Computed values

1. Ag4(SO4)Te [#198]: DFT (r2SCAN) molar heat capacity at constant volume at 50 K 94 J/(mol K), molar heat capacity at constant volume at 100 K 144 J/(mol K), molar heat capacity at constant volume at 200 K 181 J/(mol K), molar heat capacity at constant volume at 298 K 201 J/(mol K), molar heat capacity at constant volume at 600 K 230 J/(mol K), molar heat capacity at constant volume at 1000 K 242 J/(mol K)
2. Ni3Cu7 [#12]: PBEsol+DMFT electronic specific heat coefficient C_el/T 16.92 mJ/(mol K²)
3. MgGa2GeN4 [#31]: r²SCAN, harmonic, at constant volume harmonic phonon specific heat C_ph at 298 K using the r2SCAN functional 137.6 J/(mol K)
4. Mg2NiRh2PdZn2 [#115]: DFT (r2SCAN) convex hull distance ΔE_hull 35 meV/atom, cohesive energy E_c 3.72 eV per atom, density of states at the Fermi level 0.36 per eV per atom, γ_band 6.72 mJ/(mol K²), crystallographic density D_x 8.33 g/cm³
5. CuSbTe [#198]: DFT (r2SCAN) convex hull distance ΔE_hull 110 meV/atom, cohesive energy E_c 2.87 eV per atom, density of states at the Fermi level 0.51 per eV per atom, γ_band 3.63 mJ/(mol K²), crystallographic density D_x 7.40 g/cm³, E_form (SOC) 0.032 eV per atom
6. Nb3AlC2 [#194], element: Al: r²SCAN, harmonic, at constant volume harmonic phonon specific heat C_ph at 298 K using the r2SCAN functional 115.8 J/(mol K)
7. Li3Mn2PuSe6 [#12]: DFT (r2SCAN) convex hull distance ΔE_hull 12 meV/atom, cohesive energy E_c 3.72 eV per atom, density of states at the Fermi level 0.34 per eV per atom, γ_band 9.7 mJ/(mol K²), crystallographic density D_x 5.66 g/cm³, E_form (SOC) -1.258 eV per atom
8. Rh2CrSi [#63]: DFT (r2SCAN) convex hull distance ΔE_hull 11 meV/atom, cohesive energy E_c 5.33 eV per atom, density of states at the Fermi level 0.45 per eV per atom, γ_band 4.24 mJ/(mol K²), crystallographic density D_x 8.88 g/cm³
9. CaPdF6 [#148]: DFT (r2SCAN) vibrational entropy at 50 K 23.2 J/(mol K), vibrational entropy at 100 K 63.2 J/(mol K), vibrational entropy at 200 K 140.0 J/(mol K), vibrational entropy at 298 K 200.0 J/(mol K), vibrational entropy at 600 K 324.8 J/(mol K), vibrational entropy at 1000 K 423.2 J/(mol K)
10. Zn3Pt6CoNi2 [#12]: PBEsol+DMFT electronic specific heat coefficient C_el/T 118.09 mJ/(mol K²)
11. MoGa12Al6 [#148]: DFT (r2SCAN) convex hull distance ΔE_hull 118 meV/atom, cohesive energy E_c 3.19 eV per atom, density of states at the Fermi level 0.35 per eV per atom, γ_band 15.4 mJ/(mol K²), crystallographic density D_x 5.42 g/cm³
12. InZr4S8 [#216]: DFT (r2SCAN) convex hull distance ΔE_hull 45 meV/atom, cohesive energy E_c 5.37 eV per atom, density of states at the Fermi level 0.29 per eV per atom, γ_band 8.8 mJ/(mol K²), crystallographic density D_x 4.06 g/cm³
13. Sc3NiPt2Sn3 [#189]: DFT (r2SCAN) convex hull distance ΔE_hull 0.0 meV/atom, cohesive energy E_c 5.17 eV per atom, density of states at the Fermi level 0.23 per eV per atom, γ_band 4.77 mJ/(mol K²), crystallographic density D_x 9.28 g/cm³, E_form (SOC) -0.955 eV per atom
14. RuCuO3 [R-3]: PBEsol+DMFT electronic specific heat coefficient C_el/T 22.840 mJ/(mol K²)
15. MgZrNi2 [Fm-3m]: DFT (r2SCAN) convex hull distance ΔE_hull 39 meV/atom, cohesive energy E_c 4.48 eV per atom, density of states at the Fermi level 0.57 per eV per atom, γ_band 5.40 mJ/(mol K²), crystallographic density D_x 6.46 g/cm³
16. A15 Cr3Ge: PBEsol+DMFT electronic specific heat coefficient C_el/T 9.132 mJ/(mol K²)